B-Nb2O5 (C2/c)
functional: PBEsol+U
cell volume V: 334.8 Å³
number of atoms in the cell: 28
volume per atom: 11.96 Å³

Ca$_{3}$Lu$_{2}$Ge$_{5}$ (calcium lutetium germanide) (Pnma, No. 62)
functional: r²SCAN
unit cell volume (40 atoms): 919.2 Å³

MgGeN2 (P3m1)
functional: LDA
unit cell volume: 46.74 Å³
number of formula units Z: 1

CaCo$_{2}$B$_{2}$ (calcium cobalt boride) (I4/mmm, No. 139)
functional: r²SCAN
cell volume V (10 atoms): 123.8 Å³
volume per atom: 12.38 Å³

Mg$_{3}$S$_{2}$Se (Immm, No. 71)
functional: LDA
cell volume (Z = 2): 218.6 Å³

ZnGePSb (Cm, No. 8)
functional: MACE-MPA-0 (machine-learned potential)
conventional cell volume: 199.9 Å³
number of formula units Z: 2

Ni-Cu-Al compound Ni$_{2}$CuAl$_{4}$ (R3m, No. 160)
functional: PBEsol
unit-cell volume (hexagonal axes): 278.3 Å³
number of formula units Z: 3
volume per atom: 13.25 Å³

SiSe2 (I-42d)
functional: PBEsol
unit-cell volume (Z = 4): 304.8 Å³

RuIrGeSi (P4mm)
functional: MACE-MPA-0 (machine-learned potential)
volume of the unit cell (4 atoms): 54.45 Å³

ordered Y$_{2}$Hf$_{1.5}$Zr$_{1.5}$O$_{9}$ (Cm, No. 8)
functional: SevenNet-0 (machine-learned potential)
unit-cell volume: 811.2 Å³
number of atoms in the cell: 56

ScGaN2 (R-3m)
functional: PBEsol
volume of the unit cell (hexagonal axes): 123.6 Å³
number of atoms in the cell: 12

CaPdF6 (Fm-3m)
functional: r²SCAN
cell volume: 571.1 Å³
number of formula units Z: 4
volume per atom: 17.85 Å³